Zr₂As (P6₃/mmc) by r2SCAN meta-GGA → volume of the conventional unit cell 133.6 Å³, number of formula units Z 2, volume per atom 22.26 Å³
Ti3Fe2Ru4Si3 (Imm2) by r2SCAN meta-GGA → volume of the conventional unit cell (Z = 2) 303.5 Å³
TiPtIn (P-62m) by r2SCAN meta-GGA → volume of the conventional unit cell 158.3 Å³, number of atoms in the cell 9
Ba₂SrCa₇Cd₂ (I4mm) by PET-OMat-S (machine-learned potential) → volume of the conventional unit cell (24 atoms) 1007 Å³
MnFePd₃Co₃ (P2/m) by DFT (PBEsol) → volume of the conventional unit cell 100.2 Å³, number of formula units Z 1
YVSi2 (Pmc21) by PET-OMat-S (machine-learned potential) → volume of the conventional unit cell (Z = 2) 139.9 Å³, volume per atom 17.48 Å³
CaAuGaAl₂ (I4mm) by r2SCAN meta-GGA → volume of the conventional unit cell 197.3 Å³, number of formula units Z 2
Hg₃SSeTe (P3m1) by DFT (PBE) → volume of the conventional unit cell (6 atoms) 188.9 Å³